Simulation summary

AlFe2Ti (P4/mmm, No. 123) / DFT-r2SCAN / unit cell volume (4 atoms): 48.62 Å³
YLaSeS (R3m, No. 160) / PET-MAD-S 1.6 (machine-learned potential) / unit cell volume (hexagonal axes, Z = 3): 297.8 Å³ / volume per atom: 24.82 Å³
Ta3AgBa4O12 (R-3, No. 148) / DFT-r2SCAN / unit-cell volume (hexagonal axes, 60 atoms): 880.8 Å³
AlOsTaLi (F-43m, No. 216) / DFT-PBE / cell volume: 235.4 Å³ / number of formula units Z: 4
AuNaICl (R3m, No. 160) / optPBE-vdW / unit cell volume (hexagonal axes, 12 atoms): 413.2 Å³
IrMgO4 (P2/c, No. 13) / DFT-r2SCAN / cell volume (12 atoms): 129.7 Å³
ordered CdS0.5Se0.5 (P3m1, No. 156) / Stillinger-Weber (force field) / unit-cell volume: 104.9 Å³ / number of atoms in the cell: 4 / volume per atom: 26.23 Å³
MgZn4O5 (R3m) / DFT (LDA) / volume of the conventional unit cell (hexagonal axes): 343.3 Å³ / number of formula units Z: 3
ZnTe / PET-OMat-S+D3(BJ) (machine-learned potential) / unit cell volume (Z = 4): 225.7 Å³
triclinic WCuO4 / r2SCAN+U+rVV10 / volume of the conventional unit cell: 131.0 Å³ / number of formula units Z: 2
AuLa2Si3 (P-6m2, No. 187) / PET-OMat-S (machine-learned potential) / unit cell volume: 135.6 Å³ / number of atoms in the cell: 6
VNa2KSe4 (I-42m, No. 121) / DFT-HSE06 / volume of the unit cell (Z = 2): 477.9 Å³
Ir2CoMn3Ge6 (Cmmm, No. 65) / DFT-PBEsol / cell volume: 364.7 Å³ / number of formula units Z: 2
LiCu2PSe4 (I-42m) / DFT-r2SCAN / volume of the unit cell (Z = 2): 339.7 Å³ / volume per atom: 21.23 Å³
VRbN2 (Fd-3m, No. 227) / DFT-HSE06 / cell volume (32 atoms): 553.5 Å³
Tl2Sb2O(PO4)2 (C2/c) / DFT-r2SCAN / unit cell volume: 1121 Å³ / number of formula units Z: 4 / volume per atom: 18.68 Å³